Calculated properties

Within DFT (r2SCAN), Ir₂NiLa₄ in C2/m, no. 12 is found to have a cell volume V (Z = 2) of 394.1 Å³.